Computed values

| compound | space group | functional | formation energy [eV per atom] |
|---|---|---|---|
| TiMo4B15 | P-6m2 | DFT (PBE) | -0.4 |